Ag2Ga2Te3Se (space group C2, No. 5) was studied in HSE06 with spin-orbit coupling where it matters, at 300 K, where its density of states effective mass of holes calculated with the HSE06 hybrid functional equals 0.35 mₑ.